First-principles data

According to PBE+D3(BJ), Mg2SnBr6 (space group C2/m) has a volume of the conventional unit cell (Z = 2) of 526.9 Å³.